compound, space group, case, method, remark, result
La₂RuIrB₂N₂, No. 115, -, r²SCAN, -, unscreened intraband plasma energy 4.13 eV; smallest eigenvalue of the unscreened plasma frequency tensor 2.09 eV; position of the lowest plasmon resonance 11.12 eV; percentage of solar radiation absorbed by an opaque slab 48 %; visible light transmission (VLT) through a 10 nm film 39 %; spectral width of the indefinite-permittivity range 0.23 eV
powellite (calcium molybdate), -, niobium-on-molybdenum substitution, DD-RSH-CAM, further charges may be stable, transition level (-1/+1) above E_v 2.54 eV; transition level (-1/+1) below E_c 4.27 eV
Cs3NbSe4, Pnma, -, r²SCAN+rVV10 shifted to the HSE06 gap, -, index of refraction for a-polarized light (589 nm) 2.30; refractive index n_b at 589 nm 2.32; refractive index at 589 nm for light polarized along c 2.30
TaNb5Ru6, Cmmm, -, r²SCAN, -, CIE L* 79; redness (a*) 1; CIELAB b* -5; chroma C* 5
Tl₂AcMnO₆, No. 1, -, r²SCAN, -, m*_DOS (electrons) 0.47 m0; effective density of states in the conduction band at 300 K 8e+18 cm⁻³; spacing of the two lowest conduction bands in the spin channel of the CBM 1.22 eV; effective mass of holes 7.8 m0; m_dh* 7.2 m0; effective density of states at the valence band edge at 300 K 4.9e+20 cm⁻³
Ti₃SiB, No. 63, at 4 GPa, HSEsol, -, DOS near E_F (about ±0.2 eV) 0.455 states/eV per atom
La₂Pd₄Zn₃, No. 64, -, r²SCAN, -, La-site V_zz -3.37 ×10²¹ V/m²; electric field gradient asymmetry η at the lanthanum nucleus 0.89; unsigned quadrupole coupling constant (QCC) of La 16.8 MHz; frequency of the uppermost La NQR line 3.29 MHz
Co₂Si (dicobalt silicide), No. 57, -, r²SCAN, -, ρλ along the worst axis 40.2 ×10⁻¹⁶ Ω m²